First-principles data

Li2FeCoO4 [R-3m, #166] by PBEsol (remark: doubtful: the cells may be in different spin or electronic states, so their differences needn't come from the stated change) => volume of the unit cell (hexagonal axes, Z = 3) 189.9 Å³
Sc2SSeTe [Pm] by r2SCAN+D3(BJ) => unit cell volume (Z = 2) 248.5 Å³
Li2MgI4 [Cmmm, #65] by PBEsol => cell volume V 411.7 Å³, number of formula units Z 2, volume per atom 29.41 Å³
In2GaAlAs4 [Pm, #6] by HISS => conventional cell volume (8 atoms) 201.2 Å³, volume per atom 25.15 Å³
PbSn4S5 [I4, #79] by PBEsol => unit-cell volume 483.0 Å³, number of atoms in the cell 20
rock-salt YTe [Fm-3m] by PBE => conventional cell volume (8 atoms) 234.8 Å³
RuCl2F2 [P21/c] by r2SCAN+rVV10 => cell volume (Z = 2) 195.0 Å³
NaMgLa2 [Pmm2, #25] by PBEsol => conventional cell volume 123.7 Å³, number of formula units Z 1
CaMgCu2Sb2 [P-3m1, #164] by LDA => cell volume (Z = 1) 117.9 Å³
Rb2TiCl6 [P-3m1] by r2SCAN => volume of the unit cell (9 atoms) 247.0 Å³, volume per atom 27.45 Å³
FeCo4Pd5 [Pmmm] by PET-OMat-S (machine-learned potential) => unit cell volume (Z = 1) 134.1 Å³
SrCu4Sn2 [I4/mcm] by PBEsol => volume of the conventional unit cell (Z = 4) 505.6 Å³, volume per atom 18.06 Å³